Calculated properties

HgZnCr2O8 (Pm) | r2SCAN+rVV10 | volume of the unit cell (12 atoms) 150.5 Å³
La2Zr2O7 (Fd-3m) | revTPSS | volume of the unit cell (88 atoms) 1264 Å³
Rb$_4$PaU$_3$Te$_8$ (R$\bar{3}$m) | r2SCAN+rVV10 | unit-cell volume (hexagonal axes, 48 atoms) 1831 Å³
GaAl$_4$As$_5$ (Cm) | DFT-PBEsol | unit-cell volume 459.6 Å³ | number of atoms in the cell 20
MgCd$_3$O$_4$ (P$\bar{4}$3m) | DFT-PBE | unit cell volume (8 atoms) 125.5 Å³ | volume per atom 15.69 Å³
Ir$_2$Zn (P$\bar{3}$m1) | r2SCAN+rVV10 | unit cell volume (3 atoms) 41.52 Å³
CsAgZrS$_3$ (Cmcm) | DFT-r2SCAN | volume of the conventional unit cell 615.4 Å³ | number of formula units Z 4 | volume per atom 25.64 Å³
lead molybdenum sulfide (R$\bar{3}$) | DFT-r2SCAN | cell volume V (hexagonal axes, Z = 3) 864.0 Å³ | volume per atom 19.20 Å³
Ti$_4$Ni$_3$ (P6/mmm) | PET-OMat-S (machine-learned potential) | volume of the conventional unit cell (Z = 1) 96.49 Å³
Cu$_2$Zn$_2$O$_3$ (I4$_1$/amd) | DFT-r2SCAN | volume of the unit cell (Z = 4) 351.7 Å³ | volume per atom 12.56 Å³
AlZr (P$\bar{6}$m2) | EAM (force field) | unit cell volume (2 atoms) 42.20 Å³ | volume per atom 21.10 Å³
Cd$_3$ZnSe$_4$ (I$\bar{4}$2m) | optPBE-vdW | volume of the unit cell 455.2 Å³ | number of atoms in the cell 16
Pd2GeSi (Pm) | DFT-PBEsol | conventional cell volume 242.8 Å³ | number of atoms in the cell 16
cubic double perovskite strontium aluminum niobate | DFT-r2SCAN | unit cell volume 472.3 Å³ | number of formula units Z 4
Hg$_2$TaBr$_6$ (P$\bar{1}$) | r2SCAN+rVV10 | unit cell volume (Z = 2) 538.6 Å³
1T-palladium ditelluride | r2SCAN+SOC | conventional cell volume 75.82 Å³ | number of atoms in the cell 3
RhTa$_3$ (Pm$\bar{3}$m) | DFT-PBE | unit cell volume (4 atoms) 69.02 Å³
HfNiBi (P6$_3$mc) | DFT-r2SCAN | volume of the unit cell (6 atoms) 116.8 Å³ | volume per atom 19.47 Å³
La$_2$MnCoSn$_2$ (P$\bar{4}$m2) | DFT-PBE | volume of the unit cell (6 atoms) 150.9 Å³
hcp cadmium | MS2 | unit cell volume (2 atoms) 42.46 Å³
zircon-type scandium phosphate | DFT-r2SCAN | cell volume (24 atoms) 251.7 Å³
CsRbPdH$_4$ (I$\bar{4}$m2) | PET-OMat-S (machine-learned potential) | unit-cell volume 331.0 Å³ | number of atoms in the cell 14 | volume per atom 23.64 Å³
LaFe$_2$Al$_3$ (P6/mmm) | DFT-r2SCAN | unit cell volume 107.3 Å³ | number of atoms in the cell 6
dicopper antimonide (P4/nmm) | PBE+D3 | unit cell volume (Z = 2) 94.38 Å³